compound, space group, functional, result
tetragonal ZnIn₂SnP₄, "I4̄2m, #121", "the study of doping limits (r2SCAN, against HSE06's band edges)", n-type doping limit below the conduction band minimum 0.18 eV; p-type doping limit above the VBM 0.38 eV; lesser of the p-type doping limit above EV and the n-type doping limit below EC 0.18 eV
tetragonal Cu₂HgSnS₄, "I4̄2m, #121", "the study of doping limits (r2SCAN, against HSE06's band edges)", n-type doping limit below the conduction band minimum 0.03 eV; p-type doping limit above the VBM 0.20 eV